At the r2SCAN meta-GGA level, L21 Mn2VSi shows a theoretical electronic band gap of 0.00 eV.
According to r2SCAN meta-GGA, LaY3Sc4O12 in Pm has a theoretical electronic band gap of 4.84 eV.
At the optB88-vdW level, Nb3TiRh2 in P4mm shows a theoretical electronic band gap of 0.00 eV.
At the HSE12 level, the (11-20) surface plane of Ca1 Cl6 Cs1 Sb1 in P312, no. 149 (3.5-Å-thick slab) shows a theoretical electronic band gap of 3.64 eV.